First-principles data

Crystal, Space group, Method, Total magnetic moment per formula unit [μB]
CaCdSeS, No. 156, r²SCAN+rVV10, 0.00